DFT results

r2SCAN+U gives CuCo3O6 (R32) a cell volume (hexagonal axes) of 525.0 Å³, a number of formula units Z of 6 and a volume per atom of 8.750 Å³. SevenNet-l3i5 (machine-learned potential) gives Cu2GeO3 (Cc) (remark: doubtful: it relaxed to a cell whose proportions differ from the given one's by over 8%) a cell volume of 316.3 Å³ and a number of formula units Z of 4. DFT-LDA gives rock-salt barium oxide (Fm-3m) a cell volume of 162.6 Å³ and a number of atoms in the cell of 8. r²SCAN predicts that W2MoC3Si3 (I4mm) has a cell volume of 206.7 Å³, a number of atoms in the cell of 18 and a volume per atom of 11.48 Å³. r2SCAN+rVV10 predicts that PbSi7C8 (P-4m2) has a cell volume (Z = 1) of 177.8 Å³. r2SCAN+rVV10 predicts that beryllium imide (BeNH) (P4/nmm) has a cell volume of 42.42 Å³ and a number of atoms in the cell of 6. HSE gives LiAgScAlSe4 (Aem2) a cell volume of 820.0 Å³ and a number of formula units Z of 4. PET-OMat-S (machine-learned potential) predicts that CuAu-ordered Ga2SbAs (P-4m2) has a cell volume of 107.5 Å³ and a number of atoms in the cell of 4. WC predicts that MgHg2BeTe4 (P-4m2) has a cell volume (Z = 1) of 246.3 Å³. r2SCAN+rVV10 predicts that ordered Cs0.5Rb0.5S (Pnma) has a cell volume (16 atoms) of 582.9 Å³ and a volume per atom of 36.43 Å³. PET-MAD-S 1.6 (machine-learned potential) predicts that Hf4CN3 (R-3m) has a cell volume (hexagonal axes) of 284.7 Å³ and a number of atoms in the cell of 24. r2SCAN+rVV10 predicts that SiSb (R3m) has a cell volume (hexagonal axes, 12 atoms) of 340.3 Å³. PET-OMat-S (machine-learned potential) gives antiperovskite Sr3SnO (Pm-3m) a cell volume of 139.5 Å³ and a number of atoms in the cell of 5. DFT-LDA predicts that Nb4AuC3 (P6_3/mmc) has a cell volume (16 atoms) of 201.8 Å³ and a volume per atom of 12.61 Å³. HSE gives FrRbAg2Te2 (P-3m1) a cell volume of 223.9 Å³, a number of atoms in the cell of 6 and a volume per atom of 37.32 Å³. GGA-PBEsol predicts that TaNb2AlB8 (P6/mmm) has a cell volume of 107.6 Å³, a number of atoms in the cell of 12 and a volume per atom of 8.965 Å³.